Compound  Space group  Theory  Result
CuNiZn2Al8  P422  PET-OMat-S (machine-learned potential)  unit cell volume (Z = 1) 183.5 Å³; volume per atom 15.29 Å³
Ag2SiS3  C2/c  HSE  unit-cell volume (24 atoms) 524.6 Å³